DFT results

Q: What does r2SCAN give for MgBa5 in C2/m?
A: The relative change in magnetic moment per unit volumetric strain, (dM/M)/(dV/V) is 0.10 and the bulk modulus is 9.3 GPa.

Task: estimate the r2SCAN result for ThCeN2 in R-3m (treated as non-magnetic).
Answer: formation enthalpy -1.72 eV/atom

Q: What does PBEsol give for HfZn3 in P4/mmm?
A: The second-order elastic constant C33 is 129.9 GPa, the second-order elastic constant C44 is 84.53 GPa, the isotropically averaged Drude plasma energy is 6.048 eV, the ħω_p,ab is 6.346 eV, the unscreened plasma frequency along c is 5.403 eV and the (ρλ)_avg over directions is 10.09 10⁻¹⁶ Ω m².

Q: What does r²SCAN+rVV10 give for C15H9NO4S in P-1?
A: The Vzz at the N nucleus is -6.17 ×10²¹ V/m², the EFG asymmetry parameter η at the N site is 0.50, the magnitude of e²qQ/h at the N site is 3.05 MHz, the highest N NQR frequency is 2.67 MHz, the Vzz at the S nucleus is -17.3 ×10²¹ V/m² and the EFG asymmetry parameter η at the S site is 0.97.

Q: What does r²SCAN+rVV10 shifted to the HSE06 gap give for In2CdSe2S2 in C2?
A: The calculated excess of the optical onset over the energy gap is 0.07 eV, the absorption threshold for vertical transitions at α = 10 μm⁻¹ is 3.21 eV, the absorption coefficient at 589 nm from direct transitions is 0.00 per μm and the ideal solar conversion efficiency of a 0.5 micron thick PV cell without phonon-assisted absorption is 18.3 %.

Q: What does HSE06 + spin-orbit coupling give for electrons in In2GaAs3 in I-4m2?
A: The thermopower at 900 K for a doping level of 1e+18 cm⁻³ is -228 μV/K and the thermopower at 900 K for a doping level of 1e+19 cm⁻³ is -106 μV/K.

Task: estimate the PBEsol result for Mg6SnO8 in Fm-3m.
Answer: frequency of the lowest Γ-point optical mode (negative values denote imaginary frequencies) 174.7 cm^-1, mean electronic dielectric constant ε∞ 3.337, directionally averaged lattice thermal conductivity κL at 300 K 10.55 W/(m K), directionally averaged lattice thermal conductivity at 300 K without isotope scattering 10.81 W/(m K), zero-frequency electronic refractive index (directional average) 1.827 and Δn (ne − no) 0.000

Q: What does r²SCAN+rVV10 give for BiOS in I4/mmm?
A: The total magnetic moment per atom is 0.00 μ_B/atom.

Q: What does HSE06 give for Si on Sc's site next to a vacancy of O in cubic Sc2O3 in Ia-3?
A: The total magnetic moment in charge state +3 is 0 μB, the total magnetic moment in charge state +2 is 1 μB, the total magnetic moment in charge state +1 is 0 μB, the total magnetic moment in charge state -1 is 0 μB and the total magnetic moment in charge state -3 is 0 μB.

Q: What does r²SCAN+rVV10 give for NbZrSe4 in C2/m?
A: The zirconium 4d occupation number per atom is 2.8, the niobium 4d occupation number per atom is 4.0, the selenium 4p occupation number per atom is 4.4 and the normalized first moment of the occupied Se 4p projected density of states about EF is -3.28 eV.

Task: estimate the r²SCAN+rVV10 result for YNdNa2Se4 in P2/m.
Answer: formation enthalpy -1.97 eV/atom

Task: estimate the r2SCAN result for TmOsB2 in Pnma.
Answer: ρ × λ (worst axis) 35.3 ×10⁻¹⁶ Ω m²

Q: What does r²SCAN-L give for TiPbS2Se2 in P3m1?
A: The average DOS within approximately ±0.4 eV of the Fermi level is 0.293 states/eV per atom.

Task: estimate the HSE06 result for LaK3Si2O7 in P63/mmc.
Answer: calculated VBM–CBM gap 5.05 eV

Task: estimate the r2SCAN result for Be2SrN2 in I4/mcm.
Answer: density 3.74 g/cm^3, E_hull (compound itself excluded from the hull) -124 meV/atom and E_coh per atom 5.01 eV/atom

Task: estimate the r²SCAN+U result for a neutral vacancy on the chromium sublattice in KCrS2O8 in P-3 (chromium-rich environment).
Answer: change in net magnetic moment -6 μB

Task: estimate the r2SCAN result for Hf2CuF11 in C2/c.
Answer: electron DOS effective mass 3.7 m0, 300 K effective density of conduction-band states NC 1.8e+20 cm⁻³, energy separation to the next conduction band of the same spin 0.00 eV, mh 4.8 m0, mdh* 8.4 m0 and VB effective density of states at 300 K 6.1e+20 cm⁻³

Q: What does r²SCAN + spin-orbit coupling give for holes in Nb13CuO33 in C2/m (remark: The undoped crystal's own electrons and holes change the coefficient by 10 μV/K or more up to 10¹⁹ per cm³ at 900 K, and the second set's often at heavier doping and lower temperature too. Those values, of which some even have their sign reversed, hang on the gap, and on giving electrons and holes the same relaxation time. r2SCAN usually makes a gap too narrow. HSE06 gives these bands a gap of 1.95 eV; The holes are so heavy that they may hop rather than move in bands, which the calculation assumes)?
A: The thermopower at 900 K for a doping level of 1e+18 cm⁻³ is -167 μV/K, the thermopower at 900 K for a doping level of 1e+19 cm⁻³ is 451 μV/K, the thermopower at 900 K for a doping level of 1e+20 cm⁻³ is 287 μV/K and the thermopower at 900 K for a doping level of 1e+21 cm⁻³ is 84 μV/K.

Task: estimate the r2SCAN result for TiCuLa2S5 in Cmc21.
Answer: B/G ratio 1.89, longitudinal elastic wave velocity (vl) 5.26 km s⁻¹, sound velocity vT (shear mode) 2.93 km s⁻¹, Debye velocity 3.26 km s⁻¹, Debye temperature θD 354 K and κ_min 0.82 W/(m K)

Task: estimate the r²SCAN+rVV10 result for VNbSe4 in P-6m2.
Answer: reflectivity (450 nm) 37 %, reflectivity (550 nm) 34 %, reflectivity (633 nm) 37 % and reflectivity (650 nm) 38 %

Q: What does r²SCAN+rVV10 give for GaSe in P-6m2 (at a temperature of 300 K)?
A: The frequency below which phonons contribute 50% of κL is 51 cm^-1 and the frequency below which phonons contribute 90% of κL is 103 cm^-1.

Q: What does HSE06 give for TaMnCu6 in P4/mmm (remark: doubtful: it includes the strain energy of another functional's geometry)?
A: The formation enthalpy is 0.20 eV/atom.

Task: estimate the r²SCAN+rVV10 result for KCs2AsCl6 in Fm-3m.
Answer: arsenic 4p occupation number per atom 2.2, chlorine 3p occupation number per atom 5.6 and centroid of the occupied Cl 3p PDOS (E_VBM = 0) -1.87 eV

Task: estimate the r²SCAN+rVV10 result for RhF5 in C2/c.
Answer: elastic tensor component C46 0.2 GPa